Computed values

## Y2MnPd3Si4 (P-4m2)
r2SCAN results
⟨q_Bader⟩(Y): 1.74 e
⟨q_Bader⟩(Mn): 0.52 e
⟨q_Bader⟩(Pd): -0.88 e
⟨q_Bader⟩(Si): -0.34 e

## La8AgSn2 (C2/m)
r2SCAN results
⟨q_Bader⟩(La): 0.71 e
⟨q_Bader⟩(Ag): -1.88 e
⟨q_Bader⟩(Sn): -1.91 e